Q: What does r²SCAN give for LaPtCuSn2 (P21/m)?
A: The absorption of a small sphere in water (400 to 700 nm) is 18 μm²/μm³ and the absorption of a small sphere in water (700 to 1350 nm) is 8.0 μm²/μm³.

Q: What does r2SCAN+SOC give for Hf2Nb2C3N (Pmmm)?
A: The computed band gap is 0.00 eV.

Task: estimate the r2SCAN+rVV10 and r2SCAN result for tellurium-I (remark: signs depend on the cell's orientation).
Answer: piezoelectric stress coefficient (e11) -1.06 C/m² and piezoelectric stress coefficient (e14) -0.29 C/m²

Q: What does r2SCAN+rVV10 shifted to the HSE06 gap give for BaZnOTe (Cmcm)?
A: The refractive index at 589 nm (along a) is 2.72, the refractive index at 589 nm (along b) is 2.54 and the refractive index at 589 nm (along c) is 2.43.

Task: estimate the r²SCAN result for Ti2InC (R3m).
Answer: states at the Fermi level per eV per atom of its element (Ti 3d) 0.47, states at the Fermi level per eV per atom of its element (In 5s) 0.033, states at the Fermi level per eV per atom of its element (In 5p) 0.10 and states at the Fermi level per eV per atom of its element (C 2p) 0.022

Q: What does r2SCAN+U+rVV10 give for CuSi2O5 (P2/m)?
A: The shear modulus is 38 GPa and the Young's modulus is 94 GPa.

Task: estimate the r2SCAN+rVV10 result for the Ti3Ga (100) surface (Pmmn) (slab thickness = 4.6 Å).
Answer: surface energy 2.22 J/m²

Q: What does PBEsol give for YMnSi (Pnma)?
A: The resistivity at 300 K is 170.0 μΩ cm.

Q: What does r²SCAN give for Sr2YbReO6 (Fm-3m)?
A: The interband ε2 (3 eV) is 0.56 and the interband ε2 (5 eV) is 4.2.

Q: What does r²SCAN give for C1b MnPtSb?
A: The unscreened plasma energy of free electrons is 5.29 eV, the lowest plasmon is 1.62 eV, the width of clear window above plasmon is 0.00 eV, the sunlight absorbed by an opaque piece is 50 %, the daylight through a 10 nm film is 46 % and the mean interband ε2 from 800 to 2500 nm is 12.

Q: What does r2SCAN + spin-orbit coupling give for Ca2GeSe4 (Pnma)?
A: The valence spin splitting is 0.00 meV, the valence spin splitting coefficient α is 0.00 eV Å, the conduction spin splitting is 0.00 meV and the conduction spin splitting coefficient α is 0.00 eV Å.

Q: What does rev-vdW-DF2 give for tin monophosphide (P-3m1)?
A: The bulk modulus is 42 GPa.

Q: What does DD-RSH-CAM give for ZrSnO4 (Pmma)?
A: The computed band gap is 4.83 eV.

Q: What does r2SCAN+rVV10 with HSE06 band edges give for a vacancy on the Y sublattice in CaYCuTeSe2 (Cmcm) (in the growth environment that most promotes this defect) (remark: further charges may be stable)?
A: The formation energy with Fermi level in mid gap is 1.67 eV.

Q: What does r2SCAN+rVV10 give for SrScBi2 (R-3m)?
A: The states at the Fermi level is 0.53 per eV per atom.

Task: estimate the r²SCAN result for Ca3Mg2Ag3 (P63/mcm).
Answer: width of hyperbolic range 0.00 eV and mean interband ε2 from 800 to 2500 nm 39

Q: What does r²SCAN give for α-praseodymium metaborate?
A: The highest phonon frequency is 1566 cm-1, the highest longitudinal phonon frequency at gamma is 1566 cm-1, the mean phonon frequency is 601 cm-1, the Debye temperature of the mean phonon frequency is 1154 K, the widest phonon gap is 43 cm-1 and the zero point energy is 111.9 meV/atom.

Task: estimate the r2SCAN+U and HSE06 result for Sr4Mn3O10 (Cmce).
Answer: static permittivity 20.3

Q: What does PBEsol give for MgAuGaSe3 (Cm) (remark: without LO-TO splitting)?
A: The top optical phonon is 290 cm⁻¹.

Task: estimate the r2SCAN + spin-orbit coupling result for Ir4Si5 (P21/m) (remark: The undoped crystal's own electrons and holes change the coefficient by 10 μV/K or more up to 10²¹ per cm³ at 300 K, up to 10²¹ at 600 K and up to 10²¹ at 900 K, and the second set's often at heavier doping and lower temperature too. Those values, of which some even have their sign reversed, hang on the overlap, and on giving electrons and holes the same relaxation time. HSE06 gives these bands no gap).
Answer: undoped Seebeck coefficient (300 K) -1 μV/K, undoped Seebeck coefficient (600 K) -3 μV/K and undoped Seebeck coefficient (900 K) -4 μV/K

Q: What does r2SCAN shifted to the HSE06 gap give for KFeNpN3 (P-1)?
A: The computed onset above band gap is 0.00 eV and the efficiency of an ideal solar cell 0.5 μm thick by direct absorption is 31.2 %.

Task: estimate the r2SCAN+rVV10 result for Sn2IrO6 (Pmn21) (remark: the magnetic order is undecided).
Answer: largest atomic moment 0.29 μB, magnetisation 0.07 T, size of the spin polarisation at Fermi level 38 % and lead of parallel spins over the best other order 0.0 meV per magnetic atom

Q: What does r²SCAN give for ThSi2-type barium digermanide?
A: The highest phonon energy is 28 meV.

Q: What does r²SCAN give for Ba7Sn3N2 (Cmmm)?
A: The absorption of a small sphere in water (400 to 700 nm) is 16 μm²/μm³ and the absorption of a small sphere in water (700 to 1350 nm) is 4.3 μm²/μm³.

Q: What does r²SCAN give for AgZn2GaSe4 (I-42m)?
A: The lattice thermal conductivity along a at 300 K by the Boltzmann equation in r2SCAN is 3.20 W/(m K), the lattice thermal conductivity along b at 300 K by the Boltzmann equation in r2SCAN is 3.20 W/(m K), the lattice thermal conductivity along c at 300 K by the Boltzmann equation in r2SCAN is 3.01 W/(m K), the free path beyond which half of the heat is carried at 300 K by the Boltzmann equation in r2SCAN is 68.1 nm, the mean lattice thermal conductivity with one isotope of each element at 300 K by the Boltzmann equation in r2SCAN is 3.18 W/(m K) and the share of the heat-carrying phonons' scattering that is by four-phonon collisions at 300 K by the Boltzmann equation in r2SCAN is 20.8 %.

Q: What does r²SCAN give for Hf2PdSi2 (P4/mbm)?
A: The quadrupole coupling size (Pd) is 69.2 MHz, the highest NQR line (Pd) is 20.8 MHz, the field gradient Vzz (Si) is -2.14 ×10²¹ V/m² and the field gradient's asymmetry (Si) is 0.25.

Q: What does r2SCAN+DMFT at 600 K with a fixed double counting, paramagnetic give for YCo2B6 (Immm)?
A: The paramagnet's gap by DMFT is 0.0 eV, the mass enhancement by DMFT is 1.18, the electronic heat capacity coefficient γ by DMFT, per formula unit is 6.1 mJ/(mol K²), the largest instantaneous local moment along one axis by DMFT is 1.39 μB and the paramagnet's largest lasting local moment along one axis by DMFT is 0.10 μB.

Q: What does r2SCAN + spin-orbit coupling give for InSbTe3 (R3m) (remark: The undoped crystal's own electrons and holes change the coefficient by 10 μV/K or more up to 10¹⁹ per cm³ at 300 K, up to 10²⁰ at 600 K and up to 10²⁰ at 900 K, and the second set's often at heavier doping and lower temperature too. Those values, of which some even have their sign reversed, hang on the overlap, and on giving electrons and holes the same relaxation time. r2SCAN can close a real gap. HSE06 gives these bands a gap of 0.12 eV)?
A: The undoped Seebeck coefficient (300 K) is -74 μV/K, the undoped Seebeck coefficient (600 K) is -84 μV/K and the undoped Seebeck coefficient (900 K) is -70 μV/K.

Task: estimate the r2SCAN + spin-orbit coupling result for YCuO3 (Pbcm) (remark: The undoped crystal's own electrons and holes change the coefficient by 10 μV/K or more up to 10¹⁸ per cm³ at 900 K, and the second set's often at heavier doping and lower temperature too. Those values hang on the gap, and on giving electrons and holes the same relaxation time. r2SCAN usually makes a gap too narrow).
Answer: undoped Seebeck coefficient (a, 900 K) 214 μV/K, undoped Seebeck coefficient (b, 900 K) 556 μV/K and undoped Seebeck coefficient (c, 900 K) -202 μV/K

Q: What does HSE06 + spin-orbit coupling give for electrons as charge carriers in BaPt(PO4)2 (C2/m)?
A: The Seebeck coefficient at 900 K (doping 1e+18 per cm³) is -780 μV/K, the Seebeck coefficient at 900 K (doping 1e+19 per cm³) is -582 μV/K, the Seebeck coefficient at 900 K (doping 1e+20 per cm³) is -383 μV/K and the Seebeck coefficient at 900 K (doping 1e+21 per cm³) is -182 μV/K.

Q: What does r²SCAN give for HfZr3O8 (P-1) (calculated at 300 K)?
A: The lattice thermal conductivity (a) is 8.5 W/(m K), the lattice thermal conductivity (b) is 7.7 W/(m K) and the lattice thermal conductivity (c) is 9.1 W/(m K).

Q: What does vdW-DF2 give for a neutral vacancy on the Ga sublattice (site 7 of 7) in Ga7P4As2Sb (Cm) (42-atom host supercell, chemical potentials taken from the elemental phases) (remark: doubtful: it includes the strain energy of another functional's geometry)?
A: The defect formation energy is 3.07 eV.